{"formula": "BeO₃Si", "sg": "Cc", "xc": "r²SCAN", "unit cell volume [Å³]": 210.6, "number of formula units Z": 4}
{"formula": "CaLiSn", "sg": "P-6m2", "xc": "PBE", "unit cell volume (Z = 3) [Å³]": 226.6}
{"formula": "rutile NbO2", "sg": "P42/mnm", "xc": "PBEsol", "unit cell volume [Å³]": 69.91, "number of formula units Z": 2, "volume per atom [Å³]": 11.65}
{"formula": "O₆Pb₂SnTi", "sg": "P4/mmm", "xc": "MACE-MPA-0 (machine-learned potential)", "unit cell volume (Z = 1) [Å³]": 132.4, "volume per atom [Å³]": 13.24}
{"formula": "Ba₂Be₂O₆Zr", "sg": "R-3m", "xc": "r²SCAN", "conventional cell volume (hexagonal axes) [Å³]": 444.2, "number of formula units Z": 3}
{"formula": "N₅NbTa₄", "sg": "P-6m2", "xc": "OFR2", "conventional cell volume [Å³]": 107.5, "number of formula units Z": 1}
{"formula": "SrBr₂ (strontium bromide)", "sg": "P6₃/mmc", "xc": "SCAN", "cell volume (6 atoms) [Å³]": 179.6}
{"formula": "CdZn2GeAs2S2", "sg": "I-4m2", "xc": "r²SCAN", "unit-cell volume [Å³]": 1432, "number of atoms in the cell": 64, "volume per atom [Å³]": 22.37}
{"formula": "Mg3AgZn2", "sg": "Cmmm", "xc": "r²SCAN", "unit cell volume (Z = 2) [Å³]": 210.7}
{"formula": "alpha-cobalt", "xc": "PBEsol", "unit cell volume (2 atoms) [Å³]": 20.73}
{"formula": "Fr₂H₆KRb₃", "sg": "Cm", "xc": "PBEsol", "volume of the unit cell [Å³]": 655.7, "number of formula units Z": 2}
{"formula": "BiTl₄", "sg": "P-3m1", "xc": "PBEsol", "conventional cell volume [Å³]": 145.6, "number of formula units Z": 1, "volume per atom [Å³]": 29.13}
{"formula": "Ba₂O₃Pd", "sg": "Immm", "xc": "LDA", "unit-cell volume [Å³]": 199.7, "number of formula units Z": 2}
{"formula": "SiS", "sg": "Cmcm", "xc": "r²SCAN", "unit-cell volume [Å³]": 186.4, "number of atoms in the cell": 8}
{"formula": "PdAuAgIn", "sg": "I-4m2", "xc": "PBEsol", "unit-cell volume (8 atoms) [Å³]": 135.4}
{"formula": "Ac₂N₂Pt", "sg": "I4/mmm", "xc": "r²SCAN", "unit-cell volume (10 atoms) [Å³]": 196.6, "volume per atom [Å³]": 19.66}
{"formula": "Ge₃SbV₁₂", "sg": "Pmmm", "xc": "PBEsol", "conventional cell volume [Å³]": 214.2, "number of atoms in the cell": 16, "volume per atom [Å³]": 13.39}
{"formula": "sulvanite Cu3VS4", "sg": "P-43m", "xc": "r²SCAN-L", "unit cell volume (8 atoms) [Å³]": 157.0}
{"formula": "Ba₂NbO₆Ti", "sg": "Fm-3m", "xc": "PBEsol", "unit cell volume (40 atoms) [Å³]": 520.7, "volume per atom [Å³]": 13.02}
{"formula": "MoV₄", "sg": "R-3m", "xc": "HSE06", "volume of the conventional unit cell (hexagonal axes) [Å³]": 201.8, "number of atoms in the cell": 15}
{"formula": "AlCu₂", "sg": "P2₁/m", "xc": "r²SCAN", "unit-cell volume [Å³]": 74.67, "number of atoms in the cell": 6}
{"formula": "ordered MgS₀.₅Se₀.₅", "sg": "P3m1", "xc": "PBEsol", "unit-cell volume (4 atoms) [Å³]": 97.05, "volume per atom [Å³]": 24.26}
{"formula": "AlSiTe", "sg": "C2/m", "xc": "rev-vdW-DF2", "volume of the unit cell [Å³]": 326.7, "number of atoms in the cell": 12, "volume per atom [Å³]": 27.22}
{"formula": "Al₂GeO₅", "sg": "C2/c", "xc": "HSE06", "cell volume V (Z = 4) [Å³]": 287.4}
{"formula": "Mg₃O₄Zn", "sg": "P4/mmm", "xc": "PET-MAD-S 1.6 (machine-learned potential)", "unit-cell volume [Å³]": 75.16, "number of formula units Z": 1, "volume per atom [Å³]": 9.395}
{"formula": "In4AsPSb2", "sg": "I-4", "xc": "HSE06", "conventional cell volume [Å³]": 492.8, "number of atoms in the cell": 16}
{"formula": "Be₅SnTa₃", "sg": "R3m", "xc": "r²SCAN", "unit cell volume (hexagonal axes) [Å³]": 693.9, "number of formula units Z": 6}
{"formula": "luzonite-type Ga₀.₇₅Al₀.₂₅As", "xc": "r²SCAN", "volume of the conventional unit cell (8 atoms) [Å³]": 182.3}
{"formula": "AlAs₃GaIn", "sg": "P3m1", "xc": "PET-MAD-S 1.6 (machine-learned potential)", "cell volume V (6 atoms) [Å³]": 148.2}
{"formula": "rhombohedral chromium(III) bromide", "xc": "rev-vdW-DF2", "unit cell volume (hexagonal axes) [Å³]": 630.5, "number of atoms in the cell": 24}
{"formula": "CuO₆RbRu₂", "sg": "P-1", "xc": "r²SCAN+rVV10", "conventional cell volume (10 atoms) [Å³]": 147.7}
{"formula": "ordered Mg₀.₇₅Hg₀.₂₅Se", "sg": "P-43m", "xc": "WC", "unit cell volume (8 atoms) [Å³]": 217.9, "volume per atom [Å³]": 27.24}